Computed values

crystal, symmetry, functional, Vzz at the Tl nucleus [×10²¹ V/m²], EFG asymmetry parameter η at the Tl site, Vzz at the Bi nucleus [×10²¹ V/m²], EFG asymmetry parameter η at the Bi site, Bi quadrupolar coupling magnitude [MHz], highest nuclear quadrupole resonance frequency of bismuth [MHz]
K₂TlBiI₆, "R3, rhombohedral", r2SCAN+rVV10, 2.62, 0.00, 0.178, 0.00, 1.81, 0.302